Computed values

lanthanum magnesium platinum oxide La2MgPtO6 in P2_1/c, no. 14, hole transport by r2SCAN + SOC => max. power factor/τ (T = 300 K) 5.0 ×10¹⁰ W/(m K² s), max. power factor/τ (T = 600 K) 8.1 ×10¹⁰ W/(m K² s), max. power factor/τ (T = 900 K) 8.4 ×10¹⁰ W/(m K² s)
Ag1 B2 Ba2 O6 in C2/m, no. 12 by r2SCAN shifted to the HSE06 gap => n∞ 2.29, electronic dielectric constant 5.26, birefringence in the long-wavelength limit 1.220, optical birefringence at 589 nm 3.873, direct absorption onset at α = 1 μm⁻¹ 2.05 eV, theoretical onset–gap separation (E_onset − E_gap) 0.08 eV